Formula; Space group; Case; Functional; Remark; Result
Co₂LiSn; Fm3̄m; using the Co₂FeSn cell parameters; HSE06; -; "DOS near EF (about ±0.2 eV) 0.269 states/eV per atom; spin polarization near EF -23.11 %; largest on-site spin moment 1.858 Bohr magnetons"
Hf₂OsSi₂; P4/mbm; -; r2SCAN; -; average formation energy E_f for a vacancy set 3.01 eV
MnGeSe₃; R3̄; -; r2SCAN+rVV10; -; "Mn local moment 4.03 Bohr magnetons; Se local moment -0.07 Bohr magnetons"
Zr₂CN; R3̄m; -; r2SCAN; -; "ħω_p 6.5 eV; root mean square electron velocity on the Fermi surface 0.91 ×10⁶ m/s; density of states at the Fermi level for both spins 0.25 per eV per atom; electron-phonon coupling strength 0.49; transport electron-phonon coupling constant 0.59; λtr-weighted median phonon energy 33 meV"
tetragonal Heusler MnRh₂Sb(1 0 0) slab; -; d_slab = 8.2 Å; r2SCAN; -; work function φ 4.43 eV
CeIr2B; P6222; -; r2SCAN; the magnetic order is undecided; net spin moment 0.10 μB/atom
tetragonal inverse spinel Mg₂SnO₄; -; -; r2SCAN; -; "electronic dielectric constant 3.25; ionic contribution to the dielectric constant 4.77; optical index n 1.80; Δn 0.001; normal-incidence reflectance below the band gap 0.082; electronic polarizability 8.26 Å³ per formula unit"
NiAu2CuSn2; Immm; at 4 GPa; PBEsol; without LO-TO splitting; highest-frequency Γ mode without LO–TO splitting 206 1/cm
kieserite-type NiSeO₄·H₂O; -; at a temperature of 300 K; r2SCAN+U; -; "κ_lat 4.4 W/(m·K); isotopically pure lattice thermal conductivity 4.4 W/(m·K); κ_lat (grain size 100 nm) 3.3 W/(m·K); lattice thermal diffusivity 1.8 mm²/s; heat capacity at constant volume (Cv) 2.45 MJ/(m³ K); mode-heat-capacity-weighted average anharmonic linewidth as a percentage of frequency 2.6"
Ca₇RuN₆; Pbcn; -; r2SCAN; -; "energy above the convex hull 100 meV atom⁻¹; cohesive energy per atom 4.34 eV/atom; theoretical density 3.46 g/cm^3"
La₄RuAg; F4̄3m; -; r2SCAN; metallic, and in good metals electrons carry most of the heat; "Pugh's ductility index (B/G) 5.34; longitudinal sound velocity 2.90 km/s; shear sound velocity 1.12 km/s; Debye velocity 1.27 km/s; characteristic Debye temperature Θ 123 K; amorphous limit of the lattice thermal conductivity 0.30 W/(m·K)"
Be₃Zn₂SeTe₄; R3m; -; PBEsol; -; frequency of the lowest Γ-point optical mode (negative values denote imaginary frequencies) 37.19 1/cm
RhRu₃; P6₃/mmc; -; SevenNet-l3i5 (machine-learned potential); -; frequency of the lowest Γ-point optical mode (negative values denote imaginary frequencies) 86.03 1/cm
Ba₃La₄O₉; R3; -; r2SCAN; -; "elastic stiffness constant C11 147 GPa; elastic stiffness constant C12 81.6 GPa; elastic stiffness constant C13 58.4 GPa; elastic stiffness constant C33 154 GPa; elastic stiffness constant C44 23.4 GPa; elastic stiffness constant C14 1.5 GPa"
Pb₈Tb₁₈MgI₁₈; P3̄m1; -; r2SCAN+rVV10; -; enthalpy of formation -1.19 eV/atom
Ti₄Mn₅FeSi₂; P2/m; -; r2SCAN; -; "modulus of rigidity 103 GPa; modulus of elasticity 244 GPa"
SrZn2WN4; I-42m; electrons; r2SCAN + spin-orbit coupling; -; "(S²σ/τ)_max at T = 300 K 5.7 ×10¹⁰ W/(m K² s); (S²σ/τ)_max at T = 600 K 19 ×10¹⁰ W/(m K² s); (S²σ/τ)_max at T = 900 K 36 ×10¹⁰ W/(m K² s)"
Y₂Ru₂Si₂B; C2/m; -; r2SCAN; -; DOS(EF) 0.35 per eV per atom
In₃GaTe₄; Cmmm; -; MS1; -; DOS near EF (about ±0.4 eV) 0.415 states/eV per atom
GdScS₃; Pnma; -; rVV10; -; enthalpy of formation -2.11 eV/atom
In₃GaBi₄; I4̄2m; -; PBEsol; -; "elastic stiffness coefficient c33 50.59 GPa; elastic stiffness coefficient c44 20.41 GPa; Poisson's ratio (Hill) 0.318; longitudinal wave velocity of the polycrystalline aggregate 2.844 km/s; transverse wave speed cT in a polycrystalline solid 1.468 km/s; Debye characteristic temperature from elastic data 147.8 K"
HfTeSe; P3m1; -; HSE06; -; calculated energy band gap of an isolated layer 0.46 eV
LiCu₂PdCl₆; P1; -; r2SCAN; -; "me* at 6° from b 1.9 m_e; electron m* at 15° relative to the c axis 5.2 m_e; effective mass of conduction electrons along a direction inclined 15° to the reciprocal lattice vector a* 14 m_e"
cubic Y2O3; Ia-3; Sb on Y's site, site 8a at 0 0 0; HSE06; -; "(2+/0) thermodynamic transition level above the valence band edge 3.19 eV; (2+/0) thermodynamic transition level below the conduction band edge 2.46 eV; (0/2-) thermodynamic transition level above the valence band edge 4.53 eV; (0/2-) thermodynamic transition level below the conduction band edge 1.12 eV"